Compound  Symmetry  Theory  Calculated energy gap [eV]
Cs$_{2}$CrVBr$_{6}$  #12  DFT-HSE06  2.84